{"formula": "monoclinic ordered In0.75Ga0.25N", "sg": "Cm, No. 8", "xc": "r2SCAN + spin-orbit coupling", "remark": "The undoped crystal's own electrons and holes change the coefficient by 10 μV/K or more up to 10¹⁹ per cm³ at 600 K and up to 10²⁰ at 900 K, and the second set's often at heavier doping and lower temperature too. Those values, of which some even have their sign reversed, hang on the gap, and on giving electrons and holes the same relaxation time. r2SCAN usually makes a gap too narrow. HSE06 gives these bands a gap of 1.02 eV", "electrical conductivity per relaxation time σ/τ of the undoped material at room temperature [×10¹⁸ per Ω m s]": 0.0029, "electrical conductivity per relaxation time σ/τ of the undoped material at 600 K [×10¹⁸ per Ω m s]": 0.20, "electrical conductivity per relaxation time σ/τ of the undoped material at 900 K [×10¹⁸ per Ω m s]": 0.93}
{"formula": "trigonal HfAl4C4", "sg": "P-3m1, No. 164", "xc": "DFT-r2SCAN", "G-modulus [GPa]": 135, "Young modulus [GPa]": 327, "Poisson's ratio": 0.21, "calculated density [g/cm³]": 5.29, "bulk modulus under hydrostatic loading [GPa]": 188, "universal anisotropy index (5G_V/GR + KV/KR − 6)": 0.10}
{"formula": "Sr2IrAl2", "sg": "R-3m", "xc": "DFT-r2SCAN", "Vzz at the Al nucleus [×10²¹ V/m²]": 4.36, "aluminum electric field gradient (EFG) asymmetry parameter": 0.00, "abs(CQ) for Al [MHz]": 15.4, "highest Al NQR frequency [MHz]": 4.63}
{"formula": "hexagonal Hg3AsS4Cl", "sg": "P6_3mc, No. 186", "xc": "r2SCAN+rVV10", "calculated density [g/cm³]": 6.43, "decomposition energy (negative if stable) [meV/atom]": 8, "E_coh [eV atom⁻¹]": 2.44}
{"formula": "a-Ta2Ti2O9/1L MoS2 interface", "xc": "r2SCAN with hybrid band edges", "remark": "a learned potential made the glass; this method failed its lab check", "electron barrier height [eV]": 0.649, "hole barrier height [eV]": 2.414}
{"formula": "monoclinic LaAgTe2", "sg": "P2/m, No. 10", "xc": "r2SCAN+rVV10", "⟨q_Bader⟩(Ag) [e]": 0.12, "⟨q_Bader⟩(La) [e]": 1.71, "⟨q_Bader⟩(Te) [e]": -0.92}
{"formula": "monoclinic Sr3Y2UP6", "sg": "C2/m, No. 12", "case": "for T = 300 K", "xc": "r2SCAN+rVV10", "cutoff frequency for 50% of the phonon heat transport in 100 nm grains [1/cm]": 71, "cutoff frequency for 90% of the phonon heat transport in 100 nm grains [1/cm]": 137}
{"formula": "beta-divanadium pentoxide", "sg": "P2_1/m, No. 11", "xc": "r2SCAN + spin-orbit coupling", "undoped Seebeck coefficient at 900 K [μV/K]": -708}
{"formula": "tetragonal Rb2IrBr2Cl4", "sg": "I4/mmm, No. 139", "xc": "r2SCAN+rVV10", "calculated density [g/cm³]": 4.48}
{"formula": "tetragonal Ir3NiSi2", "sg": "P-4m2, No. 115", "xc": "LAK", "density of states within about 0.4 eV of the Fermi energy [states/eV per atom]": 0.555}
{"formula": "rhombohedral La4Ir2Ag", "sg": "R-3m, No. 166", "xc": "r2SCAN+rVV10", "average Bader volume per La atom [Å³]": 28.4, "average Bader volume per Ir atom [Å³]": 33.5, "average Bader volume per Ag atom [Å³]": 34.2}
{"formula": "orthorhombic NbCoSi", "sg": "Imma, No. 74", "xc": "DFT-PBEsol", "volume [A^3/atom]": 13}
{"formula": "monoclinic TlAc(SeO4)2", "sg": "C2/m, No. 12", "xc": "DFT-HSE06", "theoretical VBM–CBM gap [eV]": 5.3}
{"formula": "rhombohedral Cr2Te2Se", "sg": "R-3m, No. 166", "xc": "r2SCAN+rVV10", "second-order elastic constant C11 [GPa]": 106, "second-order elastic constant C12 [GPa]": 26.0, "second-order elastic constant C13 [GPa]": 19.5, "second-order elastic constant C33 [GPa]": 36.6, "second-order elastic constant C44 [GPa]": 16.0, "second-order elastic constant C14 [GPa]": -6.7}
{"formula": "monoclinic Sr2PdCu", "sg": "P2_1/m, No. 11", "xc": "DFT-r2SCAN", "G-modulus [GPa]": 18.9, "Young modulus [GPa]": 48.1, "Poisson's ratio": 0.27, "calculated density [g/cm³]": 5.17, "bulk modulus under hydrostatic loading [GPa]": 34.7, "universal anisotropy index (5G_V/GR + KV/KR − 6)": 0.37}
{"formula": "half-Heusler lithium zinc arsenide", "case": "electrons in the conduction band", "xc": "r2SCAN + spin-orbit coupling", "900 K Seebeck coefficient when doped to 1e+18 carriers per cubic centimeter [μV/K]": -476, "900 K Seebeck coefficient when doped to 1e+19 carriers per cubic centimeter [μV/K]": -302, "900 K Seebeck coefficient when doped to 1e+20 carriers per cubic centimeter [μV/K]": -182}
{"formula": "tetragonal Ti4ZnBi2", "sg": "I4/mcm, No. 140", "xc": "DFT-r2SCAN", "formation enthalpy [eV atom⁻¹]": -0.3}
{"formula": "hexagonal BaPdTe (10-11) surface", "sg": "P6_3/mmc, No. 194", "case": "top layer half a plane of Ba, then Pd", "xc": "r2SCAN+rVV10", "outward relaxation of surface Ba atoms relative to the slab center [Å]": -0.34}
{"formula": "monoclinic CaH2At2", "sg": "C2/m, No. 12", "xc": "r2SCAN shifted to the HSE06 gap + spin-orbit coupling", "long-wavelength refractive index": 1.95, "ε_inf": 3.82, "refractive index at a wavelength of 589 nm": 2.04, "long-wavelength refractive-index anisotropy": 0.079, "optical birefringence at 589 nm": 0.103, "Abbe's number": 14}
{"formula": "P-4m2 InGaAs2(100) [zincblende (110)]/I-42d ZnSnAs2(110) heterointerface", "xc": "r2SCAN+rVV10 with dielectric-dependent hybrid r2SCAN band edges", "remark": "not checked against measurements", "valence band step from ZnSnAs2 to InGaAs2 [eV]": -0.02, "conduction band step from ZnSnAs2 to InGaAs2 [eV]": -0.05}
{"formula": "monoclinic Cu2CdSiTeSe3", "sg": "Cm, No. 8", "case": "In_{Cd} center, at the chemical potential limit most favorable to the defect", "xc": "r2SCAN with HSE06 band edges", "formation energy with the Fermi level at midgap [eV]": 0.55}
{"formula": "ZrWAg", "sg": "P4/nmm", "xc": "DFT-PBEsol", "theoretical VBM–CBM gap [eV]": 0.0}
{"formula": "tetragonal AgCuHgGeS4", "sg": "I-4, No. 82", "xc": "DFT-HSE06", "theoretical Eg (direct) [eV]": 1.07, "theoretical band gap including spin-orbit coupling [eV]": 1.06}
{"formula": "orthorhombic Ni3Bi2", "sg": "Ibam, No. 72", "xc": "DFT-r2SCAN", "ħω_p [eV]": 3.05, "rms Fermi velocity ⟨v_F²⟩^(1/2) [×10⁵ m/s]": 2.82, "λ × ρ0 [×10⁻¹⁶ Ω m²]": 16.4, "smallest principal plasma frequency [eV]": 2.07, "largest principal plasma frequency [eV]": 4.09, "ρλ along the most favorable axis [×10⁻¹⁶ Ω m²]": 9.37}